{"formula": "BiO6Ru2Sc", "sg": "P4/mmm", "xc": "PBE", "volume of the conventional unit cell (10 atoms) [Å³]": 122.8}
{"formula": "SiSrZn", "sg": "P63/mmc", "xc": "r²SCAN", "conventional cell volume [Å³]": 286.8, "number of atoms in the cell": 12}
{"formula": "LiCd", "sg": "R-3m", "xc": "MACE-MPA-0 (machine-learned potential)", "volume of the conventional unit cell (hexagonal axes, Z = 3) [Å³]": 118.2}
{"formula": "BiLi3", "sg": "P63/mmc", "xc": "r²SCAN", "volume of the conventional unit cell [Å³]": 154.4, "number of formula units Z": 2}
{"formula": "AuCu2Zr", "sg": "Fm-3m", "xc": "SCAN", "unit cell volume [Å³]": 240.3, "number of formula units Z": 4}
{"formula": "O3SnSr", "sg": "Imma", "xc": "LDA", "conventional cell volume (Z = 4) [Å³]": 262.3}
{"formula": "AgPd4Pt4", "sg": "I4/mmm", "xc": "BEEF-vdW", "cell volume (18 atoms) [Å³]": 288.8}
{"formula": "Al2N4Ti3", "sg": "P-3m1", "xc": "r²SCAN", "conventional cell volume (Z = 1) [Å³]": 90.54}
{"formula": "C2Nb3", "sg": "R-3c", "xc": "r²SCAN", "cell volume V (hexagonal axes, Z = 6) [Å³]": 390.6}
{"formula": "AsLiMg7O32V15", "sg": "Cm", "xc": "HSE06", "volume of the conventional unit cell [Å³]": 1185, "number of atoms in the cell": 112}
{"formula": "CrCsP2Se7", "sg": "C2", "xc": "MACE-MPA-0 (machine-learned potential)", "volume of the unit cell [Å³]": 688.4, "number of formula units Z": 2}
{"formula": "inverse perovskite AlNSc3", "xc": "r²SCAN", "cell volume (5 atoms) [Å³]": 85.40}